ordered RbGa0.5Al0.5Sn2 in P2_1, monoclinic
functional: AMSET without the carriers' screening of phonons (r2SCAN's bands fitted to HSE06's, with spin-orbit coupling)
Seebeck coefficient calculated with AMSET at 900 K and an electron concentration of 10¹⁹ cm⁻³: -363 uV/K
intrinsic electron–polar-phonon scattering rate at 900 K: 22.4 per ps
relative contribution of polar optical phonons to electron scattering in the pure crystal at 900 K: 82 %

Sr4Cu2O7 in C2/m, monoclinic, temperature: 900, bands: hse06, carriers: electrons, doping: 19
functional: AMSET without the carriers' screening of phonons (r2SCAN's bands fitted to HSE06's, with spin-orbit coupling)
Seebeck coefficient calculated with AMSET at 900 K and an electron concentration of 10¹⁹ cm⁻³: -511 uV/K
n-type PF_max at 900 K calculated with AMSET: 1.9 μW/(cm K²)
maximum n-type power factor along the best axis at 900 K (AMSET): 5.0 μW/(cm K²)
thermoelectric power factor (PF) anisotropy ratio, best/worst axis, with electron doping optimised for the best axis (AMSET, T = 900 K): 31.6
peak n-type ZT at 900 K with an assumed lattice thermal conductivity: 0.16